crystal, symmetry, theory, remark, total spin moment [μB per formula unit]
Ag2CoO7V2, P-421m, r2SCAN, another spin order may be lower, 2.99
B2N3Sc2Y, Cmmm, PBEsol, -, 0.00
TiV3O9, Cc, r²SCAN+U, -, 1.00
MnO2, I4/m, r²SCAN+U, -, 0.00
AlO3Sb, R3m, r²SCAN+rVV10, -, 0.00
DyErHoO6Y, Ibca, r2SCAN, 4f moments left out, 0.00
NaTa4O6, P4/mmm, r²SCAN+rVV10, -, 0.00
BaNdMn2O6, P4/mmm, r2SCAN, 4f moments left out, 7.0
half-Heusler BiPdSc, F-43m, r²SCAN+rVV10, -, 0.00
Co4Ge2V, P42/mnm, PBE, another spin order may be lower, 6.61
Sc2Si2Te3Se3, P1, r2SCAN, -, 0.00
GaMg7Ni16O32, I-42m, r²SCAN+U, the magnetic order is undecided, 17.00
BBiCrPTe6, P1, r2SCAN, the magnetic order is undecided, 3.0
Co2GeIn, Fm-3m, r2SCAN, -, 1.7
AuRhF6, C2/m, r²SCAN+rVV10, -, 0.00
ErPtSb, P42/mmc, PBEsol, another spin order may be lower, 2.54